Ti2O3 [Pca21]; r²SCAN+U; calculated density 4.49 g cm⁻³; vs measured: Ti2O3 (R-3c): density = 4.56 g/cm³
Li₂Cu₂O₃ [P1̄, triclinic]; r2SCAN; calculated density 4.57 g cm⁻³; energy above the lowest-energy combination of other phases 19 meV/atom; cohesive energy 4.09 eV per atom
HfNb₂Mo [Immm, orthorhombic]; r²SCAN+rVV10; calculated density 10.57 g cm⁻³; energy above the lowest-energy combination of other phases 19 meV/atom; cohesive energy 6.61 eV per atom; density of states at the Fermi level 1.01 per eV per atom
Pb₃O₂ [R3̄m, rhombohedral]; r²SCAN+rVV10; calculated density 8.95 g cm⁻³; energy above the lowest-energy combination of other phases 281 meV/atom; cohesive energy 3.74 eV per atom; density of states at the Fermi level 0.34 per eV per atom